DFT results

| crystal | space group | case | functional | remark | result |
|---|---|---|---|---|---|
| Y5PtZn4 | P4/mmm | - | r2SCAN | metallic, and in good metals electrons carry most of the heat | bulk over shear modulus 1.88; longitudinal sound speed 4.31 km/s; transverse sound speed 2.41 km/s; mean sound speed 2.68 km/s; Debye temperature 283 K; minimum lattice thermal conductivity 0.64 W/(m K) |
| TiCoIn | P6̄2m | - | r2SCAN | - | electrons per atom (filled shells, Ti 3d) 2.9; band centre from the Fermi level (filled shells, Ti 3d) -1.51 eV; electrons per atom (filled shells, Co 3d) 7.9; band centre from the Fermi level (filled shells, Co 3d) -1.70 eV; electrons per atom (filled shells, In 5s) 1.2; band centre from the Fermi level (filled shells, In 5s) -6.24 eV |
| Ba₂LaAg | P4mm | - | r2SCAN | - | plasma frequency 2.06 eV; rms Fermi velocity 3.03 ×10⁵ m/s; resistivity times mean free path 37.0 ×10⁻¹⁶ Ω m²; lowest plasma frequency 0.35 eV; highest plasma frequency 2.51 eV; resistivity times mean free path along best axis 25.0 ×10⁻¹⁶ Ω m² |
| ZnPt₃O₇ | Pmn2₁ | - | r2SCAN+U | - | density 10.15 g/cm³; energy above competing phases 41 meV/atom |
| Sc₃Rh₂Hg₃ | P6̄2m | - | r2SCAN | - | magnetic moment 0.00 μB per atom |
| Ti₂ZnN | P6₃/mmc | Ti-site Mo (MoTi), 1 out of 16 | HSE06 | - | substitution energy 1.86 eV |
| HfMn4P2 | P42/mnm | - | r2SCAN | - | formation energy -0.64 eV per atom |
| c-BAs | - | interstitial H (Hᵢ), in the growth regime where the defect forms most readily | r2SCAN with HSE06 band edges | - | formation energy with Fermi level in mid gap 3.05 eV |
| C₁₆H₂₆Cu₂N₄O₁₂ | P1̄ | (101̄)-oriented surface, H (out of CH₃O₂) termination above H (out of H₂O), CH (out of CH₂O), H, C, H, 2 H, H, O, HO (out of CH₂O), C, HO (out of H₂O), C₃N, CH₂O₂ (out of CH₃O₂) and O | r2SCAN+rVV10 | - | tensile surface stress averaged over directions 0.1 N/m |
| SrLa₂Se₄ | I4̄2d | - | r2SCAN and r2SCAN+rVV10 | signs depend on the cell's orientation | electrons' part of the Pockels coefficient (r41) -0.55 pm/V; electrons' part of the Pockels coefficient (r63) -0.54 pm/V |
| LuScSi2O7 | C2 | - | HSE06+BSE | doubtful | binding energy of the lowest direct exciton 1.266 eV; energy of the lowest bright exciton 5.544 eV; refractive index at 589 nm with excitons 1.871 |
| C₅H₅Br₃GaN | P2₁/c | - | r2SCAN+rVV10 | - | electron density of states mass 7.5 m_e; effective density of conduction states at 300 K 5.1e+20 per cm³; distance to the next conduction band 0.00 eV; hole mass 9.4 m_e; hole density of states mass 13 m_e; effective density of valence states at 300 K 1.1e+21 per cm³ |
| Nb3Co8Al | P3m1 | - | r2SCAN | - | resistivity times mean free path along worst axis 17.1 ×10⁻¹⁶ Ω m²; spin polarisation of current -4 % |
| CsAgO | I4/mmm | Cs-site Ba (BaCs) | HSE06 | - | transition level above valence band (+1/0) 2.62 eV; transition level below conduction band (+1/0) 0.12 eV |
| C₇H₁₄ClNS₂Sn | P1̄ | - | r2SCAN + spin-orbit coupling | - | valence spin splitting 0.00 meV; valence spin splitting coefficient α 0.00 eV Å; conduction spin splitting 0.00 meV; conduction spin splitting coefficient α 0.00 eV Å |
| Ba₃Sc₂Bi₄ | C2/m | (110)-oriented surface, 13.8 Å thick film | PBEsol | - | surface ionization energy 3.31 eV |